DFT results

According to Boltzmann equation in PET-MAD, on a structure that the potential relaxed and DFT didn't, Ba₃C₄N₂ in P2₁/c (temperature: 300) has an average κ_L at 300 K (MLIP, BTE) of 1.98 W/(m·K), a MLIP-BTE lattice thermal conductivity κ_L in the best-conducting direction at 300 K of 2.23 W/(m·K), a phonon thermal conductivity κ_ph in the direction where it is lowest, from the Boltzmann equation with an ML potential at 300 K of 1.76 W/(m·K), an anisotropy factor κ_lat(max)/κ_lat(min) at T = 300 K from the BTE with MLIP force constants of 1.27, a directionally averaged lattice thermal conductivity κ_L of the isotopically pure crystal at 300 K from the phonon BTE with an ML potential of 1.99 W/(m·K) and an average phonon broadening relative to mode frequency at 300 K from the BTE with a machine-learning force field of 4.28 %.